crystal; space group; functional; remark; result
CrCaSrF7; Pnma, no. 62; r2SCAN+U shifted to the HSE06 gap; -; "direct-transition absorption onset at α = 1 × 10⁴ cm⁻¹ 6.33 eV; calculated offset of the absorption onset above the band gap 0.39 eV; direct-transition absorption onset at α = 10 × 10⁴ cm⁻¹ 8.70 eV; direct absorption coefficient at 589 nm 0.00 per μm; η_max of an ideal 0.5 μm thick solar cell (direct transitions only) 0.0 %"
amorphous Ta50Nb35La15 oxide; -; r2SCAN+rVV10; "a learned potential made the glass; this method failed its lab check; its conductivities tend to be low"; Allen–Feldman κ at 600 K 0.772 W m⁻¹ K⁻¹
Pt2MgGe; Cmcm, no. 63; DFT-r2SCAN; -; D(E_F) with spin-orbit interaction 0.23 per eV per atom
MnPuF6·3H2O; Cc, no. 9; r2SCAN+U; -; magnetization 0.62 T